Computed values

[r2SCAN meta-GGA] amorphous Ni50B28W22 (remark: a learned potential made the glass; this method failed its lab check): total thermal conductivity at 300 K = 5.03 W/(m K), 300 K electronic heat conductivity λe = 4.41 W/(m K), phononic thermal conductivity kph at 300 K = 0.62 W/(m K)